Q: What does HSE06 give for Br3CuK2 (#62)?
A: The electronic permittivity is 2.99, the refractive index is 1.73, the birefringence is 0.045, the reflectance below the gap is 0.071 and the electronic polarisability is 16.5 Å³ per formula unit.

Task: estimate the r2SCAN and r2SCAN+rVV10 result for CdMgTe2 (#38).
Answer: electronic permittivity 5.93, ionic permittivity 2.57, refractive index 2.44, birefringence 0.137, reflectance below the gap 0.175 and electronic polarisability 20.2 Å³ per formula unit

Q: What does r2SCAN give for NS3Sm3 (#62)?
A: The electronic permittivity is 6.57, the ionic permittivity is 12.0, the refractive index is 2.56, the birefringence is 0.054, the reflectance below the gap is 0.192 and the electronic polarisability is 24.3 Å³ per formula unit.

Q: What does r2SCAN give for Na4NpO4(OH)3·2H2O (#2)?
A: The electronic permittivity is 2.55, the ionic permittivity is 3.04, the refractive index is 1.60, the birefringence is 0.050, the reflectance below the gap is 0.053 and the electronic polarisability is 18.7 Å³ per formula unit.

Task: estimate the HSE06 result for As2BaGa2 (#14).
Answer: electronic permittivity 11.1, refractive index 3.34, birefringence 0.430, reflectance below the gap 0.290 and electronic polarisability 23.5 Å³ per formula unit

Q: What does HSE06 give for Mg4O9Sb2 (#165)?
A: The electronic permittivity is 3.29, the refractive index is 1.81, the birefringence is 0.003, the reflectance below the gap is 0.084 and the electronic polarisability is 16.7 Å³ per formula unit.

Q: What does HSE06 give for NaCaBe2(BO3)2F (Cc)?
A: The electronic permittivity is 2.50, the refractive index is 1.58, the birefringence is 0.079, the reflectance below the gap is 0.051 and the electronic polarisability is 10.4 Å³ per formula unit.

Q: What does HSE06, on the structure from r2SCAN+U give for O10SrV4 (#2)?
A: The electronic permittivity is 4.50.